1. trigonal Sc3Pt2 [P-3m1]: DFT-r2SCAN cell volume (Z = 1) 101.4 Å³, volume per atom 20.29 Å³
2. trigonal Sc9Bi3CN2 [P-3m1]: PET-OMat-S (machine-learned potential) cell volume V (15 atoms) 278.9 Å³
3. monoclinic K2N2F [C2/m]: DFT-r2SCAN unit-cell volume 183.1 Å³, number of atoms in the cell 10, volume per atom 18.31 Å³
4. monoclinic GeBr2F2 [C2/c]: r2SCAN+rVV10 volume of the conventional unit cell 480.2 Å³, number of formula units Z 4
5. orthorhombic HfSnO4 [Pmn2_1]: r2SCAN-L conventional cell volume (Z = 2) 123.2 Å³
6. cubic Laves phase ScIr2: DFT-r2SCAN cell volume 400.7 Å³, number of atoms in the cell 24
7. TiIrCo [P63/mmc]: DFT-r2SCAN conventional cell volume 77.97 Å³, number of atoms in the cell 6
8. orthorhombic CdZn4STe4 [Imm2]: Stillinger-Weber (force field) unit-cell volume 550.8 Å³, number of atoms in the cell 20